## Bi1 O6 Rh1 Te1 (P$\bar{3}$1c, #163)
GW (G0W0 from r2SCAN) results
Z(VBM): 0.74
QP weight at the CBM: 0.79